DFT results

| Compound | Symmetry | Theory | Result |
|---|---|---|---|
| Ba4Mn3O7(BO3) | Amm2, #38 | r²SCAN+U and HSE06 | maximum longitudinal piezoelectric stress coefficient 0.73 C m⁻²; hydrostatic piezoelectric strain coefficient (magnitude) 0.4 pC/N; largest longitudinal open-circuit electric field per unit uniaxial stress 41.3 mV m/N; maximum effective transverse piezoelectric coefficient e31,f 1.04 C m⁻² |
| GaAlO3 | Pna2_1, #33 | DFT-r2SCAN | maximum longitudinal piezoelectric stress coefficient 1.03 C m⁻²; longitudinal piezoelectric d constant maximised over direction 4.8 pC/N; highest shear-mode piezoelectric charge coefficient 7.4 pC/N; hydrostatic piezoelectric strain coefficient (magnitude) 0.6 pC/N; largest longitudinal open-circuit electric field per unit uniaxial stress 35.4 mV m/N; (k_t²)_max 2.5 % |
| TaPtGa | F-43m | DFT-r2SCAN | maximum longitudinal piezoelectric stress coefficient 0.30 C m⁻²; longitudinal piezoelectric d constant maximised over direction 1.4 pC/N; highest shear-mode piezoelectric charge coefficient 2.5 pC/N; hydrostatic piezoelectric strain coefficient (magnitude) 0.0 pC/N; largest longitudinal open-circuit electric field per unit uniaxial stress 6.8 mV m/N; (k_t²)_max 0.1 % |
| BeSnN2 | Pna2_1, #33 | DFT-r2SCAN | maximum longitudinal piezoelectric stress coefficient 0.93 C m⁻²; longitudinal piezoelectric d constant maximised over direction 3.6 pC/N; highest shear-mode piezoelectric charge coefficient 4.7 pC/N; hydrostatic piezoelectric strain coefficient (magnitude) 0.2 pC/N; largest longitudinal open-circuit electric field per unit uniaxial stress 31.0 mV m/N; (k_t²)_max 2.2 % |